Calculated properties

[r²SCAN] Sr2Te3O8 (C2/c): electron Frohlich coupling = 5.60, mean longitudinal polar phonon = 41 meV
[r²SCAN] glauberite (Na2CaS2O8): electron Frohlich coupling = 3.70, electron polaron binding = 187 meV, electron polaron mass = 1.2 m_e, hole Frohlich coupling = 13.8, mean longitudinal polar phonon = 48 meV
[r²SCAN] LiAsF6 (R-3): electron Frohlich coupling = 4.97, electron polaron binding = 332 meV, electron polaron mass = 4.6 m_e, mean longitudinal polar phonon = 62 meV
[r²SCAN+rVV10 and r²SCAN] Cd2HgMgSe4 (I-42m): electron Frohlich coupling = 0.578, electron polaron binding = 12 meV, electron polaron mass = 0.12 m_e, hole Frohlich coupling = 1.46, hole polaron binding = 30 meV, mean longitudinal polar phonon = 20 meV
[r²SCAN] Nb3YS6 (P6_3/mcm): electron Frohlich coupling = 0.283, electron polaron binding = 7.4 meV, electron polaron mass = 0.53 m_e, hole Frohlich coupling = 0.281, hole polaron binding = 7.4 meV, hole polaron mass = 0.52 m_e
[r²SCAN+rVV10 and r²SCAN] wurtzite CuI (P6_3mc): electron Frohlich coupling = 0.304, electron polaron binding = 5.8 meV, electron polaron mass = 0.19 m_e, hole Frohlich coupling = 0.665, hole polaron binding = 13 meV, hole polaron mass = 1.1 m_e
[r²SCAN] ZnCd2S3 (Imm2): electron Frohlich coupling = 0.554, electron polaron binding = 21 meV, electron polaron mass = 0.18 m_e, hole Frohlich coupling = 1.14, hole polaron binding = 44 meV, mean longitudinal polar phonon = 38 meV
[r²SCAN] SnCuY3S7 (P6_3): electron Frohlich coupling = 1.39, electron polaron binding = 49 meV, electron polaron mass = 0.96 m_e, hole Frohlich coupling = 1.59, hole polaron binding = 56 meV, hole polaron mass = 1.4 m_e
[r²SCAN] CaSnGeO5 (C2/c): electron Frohlich coupling = 2.12, electron polaron binding = 118 meV, electron polaron mass = 0.54 m_e, mean longitudinal polar phonon = 54 meV
[r²SCAN+rVV10 and r²SCAN] USb2O6 (C2/m): electron Frohlich coupling = 9.03, hole Frohlich coupling = 2.07, hole polaron binding = 125 meV, hole polaron mass = 1.5 m_e, mean longitudinal polar phonon = 58 meV
[r²SCAN] Mg3PN (P4/mbm): electron Frohlich coupling = 0.996, electron polaron binding = 49 meV, electron polaron mass = 0.38 m_e, hole Frohlich coupling = 1.16, hole polaron binding = 58 meV, hole polaron mass = 0.65 m_e
[r²SCAN] Ca2NH (Fd-3m): electron Frohlich coupling = 2.33, electron polaron binding = 203 meV, electron polaron mass = 2.6 m_e, hole Frohlich coupling = 3.94, hole polaron binding = 352 meV
[r²SCAN+rVV10 and r²SCAN] Al2Ca5Sb6 (Pbam): electron Frohlich coupling = 0.431, electron polaron binding = 11 meV, electron polaron mass = 0.38 m_e, hole Frohlich coupling = 0.535, hole polaron binding = 13 meV, hole polaron mass = 0.49 m_e
[r²SCAN] YScO4 (Cm): electron Frohlich coupling = 3.48, electron polaron binding = 262 meV, hole Frohlich coupling = 3.34, hole polaron binding = 250 meV, hole polaron mass = 4.7 m_e, mean longitudinal polar phonon = 71 meV
[r²SCAN] Mg6CdZnO8 (P4/mmm): electron Frohlich coupling = 1.71, electron polaron binding = 131 meV, electron polaron mass = 0.47 m_e, mean longitudinal polar phonon = 75 meV
[r²SCAN] CaHf(SO4)3 (R3c): electron Frohlich coupling = 8.00, hole Frohlich coupling = 12.8, mean longitudinal polar phonon = 67 meV